DFT results

- Sr2OTe (P4/nmm): DFT (r2SCAN) conventional cell volume 219.0 Å³, number of atoms in the cell 8, volume per atom 27.37 Å³
- Ge2VO6 (P42/mnm): r2SCAN+U unit-cell volume (Z = 2) 170.6 Å³, volume per atom 9.480 Å³
- KPbBi (P63mc): DFT-PBEsol cell volume 234.2 Å³, number of formula units Z 2
- ZnHgSeTe (R3m): Stillinger-Weber (force field) unit-cell volume (hexagonal axes) 332.3 Å³, number of formula units Z 3
- TaRu (P4/mmm): PET-OMat-S (machine-learned potential) conventional cell volume 31.99 Å³, number of atoms in the cell 2
- La5Cu (P4/mmm): DFT (r2SCAN) cell volume (Z = 1) 200.6 Å³
- Ag8GeS6 (Pna21): r2SCAN+rVV10 cell volume V 1176 Å³, number of atoms in the cell 60
- vacancy-ordered double perovskite caesium hafnium iodide: r2SCAN+rVV10 cell volume V 1553 Å³, number of formula units Z 4